First-principles data

intermetallic Ba2Zn7In (P-4m2, no. 115) | r²SCAN | ε_2 at 0.5 eV excluding the intraband (Drude) term 59 | ε_2 at 0.75 eV excluding the intraband (Drude) term 35 | ε_2 at 1 eV excluding the intraband (Drude) term 35 | ε_2 at 1.25 eV excluding the intraband (Drude) term 27 | ε_2 at 1.5 eV excluding the intraband (Drude) term 23 | ε_2 at 2 eV excluding the intraband (Drude) term 18
intermetallic Y2Zr3Ni2 (C2/m, no. 12) | r²SCAN | electric field gradient (EFG) V_zz at yttrium nuclei -5.69 ×10²¹ V/m² | asymmetry parameter of the electric field gradient at Y 0.01 | electric field gradient (EFG) V_zz at nickel nuclei 7.14 ×10²¹ V/m² | asymmetry parameter of the electric field gradient at Ni 0.43 | absolute value of eQV_zz/h at the nickel nucleus 28.0 MHz | max. NQR freq. (Ni) 14.4 MHz
Sn(OH)Br (C2/m) | r2SCAN+rVV10 shifted to the HSE06 gap | photon energy at which the direct absorption coefficient reaches 1 μm⁻¹ 2.86 eV | theoretical onset–gap separation (E_onset − E_gap) 0.05 eV | photon energy at which the direct absorption coefficient reaches 10 μm⁻¹ 3.42 eV | direct-transition absorption coefficient α(589 nm) 0.00 per μm | ideal PCE at 0.5 μm absorber thickness (direct transitions only) 6.1 %
bismuth scandium sulfide Bi3ScS6 (P2_1/m, no. 11) | r2SCAN with spin–orbit coupling (remark: The undoped crystal's own electrons and holes change the coefficient by 10 μV/K or more up to 10¹⁹ per cm³ at 900 K, and the second set's often at heavier doping and lower temperature too. Those values hang on the gap, and on giving electrons and holes the same relaxation time. r2SCAN usually makes a gap too narrow. HSE06 gives these bands a gap of 1.07 eV) | S (undoped, τ ∝ 1/DOS, 600 K) -296 μV/K | S (undoped, τ ∝ 1/DOS, 900 K) -200 μV/K
B12 C2 Si1 (Cm, no. 8) | derived from diffusion Monte Carlo on cohesion (with LDA's fixed nodes) and from the RPA on formation and cohesion (on r2SCAN's orbitals) | RPA underestimate of E_coh 0.42 eV atom⁻¹
I1 P1 Sr2 (R-3m, no. 166), with the lattice vectors of Sr2AsI | TASK (remark: doubtful) | directional harmonic mean hole mass ⟨1/m_h*⟩⁻¹ 1.178 m0
thallium barium bismuth sulfide TlBa2BiS5 (Cmc2_1, no. 36) | r2SCAN+rVV10 shifted to the HSE06 gap | static refractive index n(0) 2.68 | optical dielectric constant 7.18 | n at 589 nm 3.02 | double refraction at long wavelengths 0.189 | Δn at 589 nm 0.375 | photon energy at which the direct absorption coefficient reaches 1 μm⁻¹ 1.79 eV
potassium bismuth selenide K2Bi8Se13 (C2/m, no. 12) | r2SCAN+rVV10 | one-dimensional rms displacement of K atoms at 0 K 0.067 Å | one-dimensional rms displacement of Bi atoms at 0 K 0.038 Å | one-dimensional rms displacement of Se atoms at 0 K 0.046 Å